Calculated properties

r²SCANh run on Be16OSe8S7 [I-42m, No. 121] finished: unit-cell volume = 967.0 Å³, number of atoms in the cell = 64, volume per atom = 15.11 Å³
LDA run on CaLaAl4 [F-43m, No. 216] finished: cell volume V (24 atoms) = 497.9 Å³
r²SCAN run on CuCrTeO6 [Pnn2] finished: unit cell volume (18 atoms) = 185.0 Å³, volume per atom = 10.28 Å³
PET-OMAD-S (machine-learned potential) run on Ti4BN3 [Pm-3m] finished: cell volume V (Z = 1) = 77.29 Å³, volume per atom = 9.661 Å³